First-principles data

Nb2RhCu3Al2 (space group P3m1) by DFT-PBEsol → cell volume V 115.1 Å³, number of atoms in the cell 8
Cu2 Ge1 Mn1 S2 Te2 (space group #42) by HISS → unit cell volume 746.4 Å³, number of formula units Z 4, volume per atom 23.33 Å³
half-Heusler MgCuSb (space group #216) by PET-OMat-S (machine-learned potential) → unit cell volume (Z = 4) 242.2 Å³
Cd4Cu2S5O (space group C2/m) by DFT-PBEsol → volume of the unit cell 425.9 Å³, number of formula units Z 2, volume per atom 17.74 Å³
Ac1 O6 Sc1 Te1 (space group #149) by DFT-PBEsol → unit cell volume (9 atoms) 131.3 Å³
L10 AuCu (space group #123) by EAM (force field) (remark: doubtful: it relaxed to a cell whose proportions differ from the given one's by over 8%) → unit-cell volume 28.85 Å³, number of atoms in the cell 2, volume per atom 14.43 Å³
CoRhAl (space group P3m1) by DFT (r2SCAN) (remark: doubtful) → volume of the unit cell 79.66 Å³, number of atoms in the cell 6
Ga1 In1 Pt1 (space group #129) by DFT (r2SCAN) → cell volume V (6 atoms) 117.5 Å³
GeSi2C2Sn (space group Cm) by DFT (LDA) → cell volume V 175.0 Å³, number of atoms in the cell 12
B2 Fe2 Nd1 Y1 (space group #99) by DFT (r2SCAN) → cell volume (6 atoms) 99.90 Å³
Al2 In1 O6 Y1 (space group #146) by DFT-PBEsol → volume of the unit cell (hexagonal axes) 327.2 Å³, number of atoms in the cell 30
Ni2SiO4 olivine by r²SCAN+U → unit cell volume (28 atoms) 284.2 Å³
Cs3 Cu1 Rb2 Sb2 (space group #166) by r²SCAN+rVV10 → volume of the unit cell (hexagonal axes) 1004 Å³, number of atoms in the cell 24, volume per atom 41.85 Å³
Au1 Si1 (space group #71) by MACE-MPA-0 (machine-learned potential) → unit cell volume (8 atoms) 150.8 Å³, volume per atom 18.86 Å³
Ge3 Mn1 S2 Se2 (space group #44) by DFT-PBE → volume of the conventional unit cell 332.5 Å³, number of atoms in the cell 16
Ge1 Pd1 Pt1 (space group #186) by vdW-DF3-opt1 → volume of the conventional unit cell (6 atoms) 94.60 Å³, volume per atom 15.77 Å³
C1 Hf2 Pb2 (space group #166) by DFT (r2SCAN) → unit cell volume (hexagonal axes) 320.2 Å³, number of formula units Z 3
F6 Ru1 Sr1 (space group #5) by DFT (r2SCAN) → volume of the conventional unit cell 498.6 Å³, number of formula units Z 4
CsLiZn2Br6 (space group P1) by r²SCAN+rVV10 → unit-cell volume (10 atoms) 300.0 Å³, volume per atom 30.00 Å³
Cu3 Ir4 Pb2 (space group #164) by r²SCAN+SOC → cell volume V (Z = 1) 142.2 Å³
Cu5 Pd5 Y2 (space group #47) by DFT (r2SCAN) → volume of the unit cell (12 atoms) 193.8 Å³
S1 Se1 Ta1 (space group #156) by DFT (LDA) → unit cell volume (9 atoms) 171.3 Å³, volume per atom 19.03 Å³
Ge2 O8 Si1 Zr1 (space group #12) by MACE-MPA-0 (machine-learned potential) → volume of the conventional unit cell (24 atoms) 240.9 Å³
K6 O1 S2 (space group #164) by DFT (r2SCAN) → unit cell volume (Z = 1) 239.5 Å³
S1 Sn2 Te1 (space group #8) by DFT (r2SCAN) → unit cell volume 233.9 Å³, number of formula units Z 2
S1 Sn1 (space group #187) by DFT (r2SCAN) → unit cell volume 48.57 Å³, number of atoms in the cell 2
CsMnICl6 (space group C2) by r²SCAN+U+rVV10 → unit-cell volume (Z = 2) 565.7 Å³
Ga3SbAs2 (space group C2221) by r²SCAN+rVV10 → unit cell volume 584.9 Å³, number of atoms in the cell 24
As2 Rb1 Rh2 (space group #139) by r²SCAN+rVV10 → unit cell volume (Z = 2) 221.0 Å³, volume per atom 22.10 Å³
chalcopyrite CuBSe2 by DFT-PBEsol → unit-cell volume 266.1 Å³, number of formula units Z 4, volume per atom 16.63 Å³
Cr1 O4 Pb1 (space group #65) by DFT-PBEsol → cell volume 140.6 Å³, number of formula units Z 2, volume per atom 11.72 Å³
orthorhombic Co2P by PET-OMat-S (machine-learned potential) → cell volume V (Z = 4) 128.5 Å³